{"compound": "RbSb₂", "space_group": "C2/m, monoclinic", "method": "r²SCAN+rVV10", "effective mass of electrons along the crystallographic b axis [mₑ]": 0.21, "conduction-band effective mass normal to the (001) plane [mₑ]": 0.49, "electron effective mass along the a axis [mₑ]": 0.99}
{"compound": "CaCu4P2", "space_group": "R-3m", "system": "on the lattice of CaCu4As2", "method": "r2SCAN", "lowest optical phonon frequency at Γ (imaginary shown as negative) [1/cm]": -31.02}
{"compound": "Tl₃Ac₂NpTe₆", "space_group": "C2/m, monoclinic", "method": "HSE06", "calculated VBM–CBM gap [eV]": 1.46}
{"compound": "AgTiF₅", "space_group": "C2/c, monoclinic", "method": "r2SCAN", "heat of formation [eV/atom]": -2.96}
{"compound": "LiBO₂", "space_group": "I-42d, tetragonal", "system": "nitrogen incorporated on the oxygen sublattice", "method": "HSE06", "charge-state transition level (2+/+) referenced to the VBM [eV]": 1.33, "charge-state transition level (2+/+) under the CBM [eV]": 7.88, "charge-state transition level (+/0) referenced to the VBM [eV]": 1.73, "charge-state transition level (+/0) under the CBM [eV]": 7.48, "charge-state transition level (0/−) referenced to the VBM [eV]": 3.39, "charge-state transition level (0/−) under the CBM [eV]": 5.82}
{"compound": "Sc₄AsP₂", "space_group": "Cmcm, orthorhombic", "method": "r2SCAN", "elastic stiffness constant C44 [GPa]": 46.8, "elastic stiffness constant C55 [GPa]": 47.4, "elastic stiffness constant C66 [GPa]": 69.7}
{"compound": "C₂H₆O₂S", "space_group": "Cmcm, orthorhombic", "method": "r²SCAN+D3(BJ)", "CBM effective mass [mₑ]": 0.69}
{"compound": "hexagonal SrAl₂O₄", "space_group": "P6₃22, hexagonal", "method": "HSE06+BSE", "n(589 nm) with excitonic effects": 1.765, "observed": "SrAl2O4 (P21): refractive index = 1.649 (at 589 nm, least principal value)"}
{"compound": "TiTa₂W₃", "space_group": "Amm2, orthorhombic", "method": "PBEsol", "lowest optical phonon frequency at Γ (imaginary shown as negative) [1/cm]": 114.1, "λ": 0.530, "electron mean free path at room temperature [nm]": 6.043}
{"compound": "La₆RhZn", "space_group": "I4/mmm, tetragonal", "method": "r2SCAN", "remark": "metallic, and in good metals electrons carry most of the heat", "bulk modulus divided by modulus of rigidity": 2.42, "vl [km s⁻¹]": 2.97, "transverse speed of sound [km s⁻¹]": 1.53, "Debye velocity [km s⁻¹]": 1.71, "Debye temperature [K]": 162, "κL,min [W/(m K)]": 0.34}
{"compound": "SrAuIn2", "space_group": "Cmcm", "method": "r2SCAN", "shortest Au–In bond length [Å]": 2.87, "shortest Sr–Au bond length [Å]": 3.22}
{"compound": "YSi₃", "space_group": "I4/mmm, tetragonal", "method": "r2SCAN", "Drude plasma frequency in the a direction [eV]": 4.5, "ωp (E ∥ c) [eV]": 3.7}
{"compound": "Mg₂Pd₃Au", "space_group": "Cmmm, orthorhombic", "method": "r2SCAN", "real part ε1 of the complex permittivity for 633 nm light": -7.4, "imaginary part of the dielectric constant at a wavelength of 633 nm": 15}
{"compound": "Pd₃As₂ (010) surface", "space_group": "Ibam, orthorhombic", "system": "15.4 Å thin film", "method": "r2SCAN", "E_surf [J/m²]": 0.65}
{"compound": "K₂Cu₃PdF₁₂", "space_group": "C2, monoclinic", "method": "r²SCAN+U", "shortest Cu–F bond length [Å]": 1.89, "shortest Pd–F bond length [Å]": 1.92, "shortest K–F bond length [Å]": 2.74}
{"compound": "AgIn2AsS2", "space_group": "I-4m2", "method": "HSE06 + SOC", "undoped thermopower S at 600 K with relaxation time inversely proportional to the DOS [μV K⁻¹]": -640, "undoped thermopower S at 900 K with relaxation time inversely proportional to the DOS [μV K⁻¹]": -416}
{"compound": "ordered Mg₀.₅Zn₀.₅Se", "space_group": "Cm, monoclinic", "method": "r²SCAN+rVV10 and r²SCAN", "highest electromechanical coupling k² in the thickness-shear mode [%]": 1.5, "maximum e31,f of a clamped film [C m⁻²]": 0.18, "largest piezoelectric energy harvesting (PEH) figure of merit [GPa]": 0.5}
{"compound": "Ca₂Pt₄P₃", "space_group": "I-4m2, tetragonal", "method": "PBEsol + SOC", "remark": "Its bands change steeply within kT of the Fermi level, as in a semimetal, so the values depend strongly on where the functional puts the bands' edges", "Drude plasma frequency in the a direction [eV]": 3.0, "ωp (E ∥ c) [eV]": 1.7}
{"compound": "ordered Sn₀.₂₅Ge₀.₂₅Si₀.₅O₂", "space_group": "P2/m, monoclinic", "method": "PBEsol", "CBM effective mass [mₑ]": 0.30}
{"compound": "Ba₂RhPt₃Ge₄", "space_group": "P-4m2, tetragonal", "method": "r2SCAN", "shortest Pt–Ge bond length [Å]": 2.54, "shortest Rh–Ge bond length [Å]": 2.54, "shortest Ba–Ge bond length [Å]": 3.40}
{"compound": "Si₆CSn₂Ge₃", "space_group": "C2, monoclinic", "system": "(001) biaxial strain, ε = -1.6%", "method": "r2SCAN", "total energy per atom referenced to zero strain [meV atom⁻¹]": 6.131, "half-trace of the in-plane stress tensor (compression negative) [GPa]": -3.034}
{"compound": "Mg₅PtAg₄", "space_group": "P4/mmm, tetragonal", "method": "r2SCAN", "450 nm reflectance [%]": 77, "550 nm reflectance [%]": 70, "633 nm reflectance [%]": 74, "650 nm reflectance [%]": 75}
{"compound": "ordered Sn₀.₁Si₀.₉", "space_group": "R3m, rhombohedral", "method": "HSE06", "calculated VBM–CBM gap [eV]": 0.36}
{"compound": "LaCu₆Al₅", "space_group": "Fddd, orthorhombic", "method": "r2SCAN", "Vzz at the La nucleus [×10²¹ V/m²]": 4.35, "La-site field-gradient asymmetry parameter": 0.16, "magnitude of the La quadrupole coupling constant [MHz]": 21.6, "highest-frequency La NQR line [MHz]": 4.63}